Computed values

DFT-r2SCAN predicts that orthorhombic Al1 Mg3 Sb3 in No. 62 has an energy above hull of 104 meV/atom, a cohesive energy of 2.68 eV/atom, a density of 4.42 g/cm³ and a formation energy with spin-orbit coupling of -0.342 eV/atom.

DFT-PBEsol predicts that trigonal S4 Se1 Te1 Zn6 in No. 156 has a lowest optical phonon at the zone centre (negative if imaginary) of 31.56 cm⁻¹, a mean lattice thermal conductivity at 300 K of 9.664 W/(m K), a lattice thermal conductivity across the c axis at 300 K of 11.50 W/(m K) and a mean lattice thermal conductivity at 300 K with a single isotope of each element of 10.06 W/(m K).

DFT-r2SCAN gives MnFeAs2 in Pmc21 a formation energy of -0.23 eV/atom.

DFT-r2SCAN predicts that orthorhombic Cu1 Sn3 Sr2 in No. 69 has a formation energy of -0.56 eV/atom.